Calculated properties

[r2SCAN+rVV10] Nb7Se12 (C2/m), (001) surface, ending in 3 Se over 3 Nb, 3 Se and Nb: energy per unit area to cleave the crystal = 26.5 meV/Å^2, scalar surface stress ½ Tr f (positive if tensile) = -0.1 N/m